DFT results

## FeNi8 in I4/mmm, (301)-oriented surface
RPBE results
H adsorption energy (RPBE): -0.404 eV
DFT-RPBE CO adsorption energy: -1.49 eV
DFT-RPBE adsorption energy of atomic hydrogen minus that of CO: 1.09 eV